r2SCAN gives ZrRh intermetallic (space group #62) an elastic constant (C11) of 192 GPa, an elastic constant (C12) of 129 GPa, an elastic constant (C13) of 142 GPa, an elastic constant (C22) of 252 GPa, an elastic constant (C23) of 152 GPa and an elastic constant (C33) of 236 GPa.
r2SCAN predicts that Y₂Fe₂Ge₂C (space group #12) has an elastic constant (C11) of 197 GPa, an elastic constant (C12) of 38.7 GPa, an elastic constant (C13) of 58.3 GPa, an elastic constant (C22) of 200 GPa, an elastic constant (C23) of 105 GPa and an elastic constant (C33) of 143 GPa.